SevenNet-l3i5 (machine-learned potential) gives a N-on-O substitution (NO) in barium zinc oxysulfide (space group P3m1, #156) (1 in 9) an energy of substitution of 4.90 eV.

r2SCAN+rVV10 predicts that a Ta-on-Ti substitution (TaTi) in γ-TiCu (space group P4/nmm, #129) (1 in 16) has an energy of substitution of 0.32 eV.

HSE06 hybrid DFT gives Au substituting for Zn in Ba2ZnO3 (space group C2/c) (1 in 4) (remark: doubtful: it includes the strain energy of another functional's geometry) an energy of substitution of 3.94 eV.

r2SCAN+SOC predicts that a W-on-Ta substitution (WTa) in TaNi6Ga (space group P4/mmm, #123) (1 in 4) (remark: doubtful: it includes the strain energy of another functional's geometry) has an energy of substitution of 1.37 eV.

BEEF-vdW gives Mo substituting for Nb (site 1 of 2) in Nb3S4 (space group P-3m1) (1 in 12) an energy of substitution of 1.27 eV.

rVV10 predicts that an I-on-Se substitution (ISe) (next to 3 Ti) in TiSn2S2Se4 (space group P-3m1, #164) (1 in 16) (remark: doubtful) has an energy of substitution of -0.48 eV.

r2SCAN meta-GGA predicts that a Cd-on-In substitution (CdIn) (next to 10 In and 2 Y) in YIn7 (space group Fm-3m, #225) (1 in 28) has an energy of substitution of 0.14 eV.

PET-OMat-S (machine-learned potential) gives an Ag-on-Ga substitution (AgGa) in L12 Fe3Ga (space group Pm-3m, #221) (1 in 8) an energy of substitution of 1.75 eV.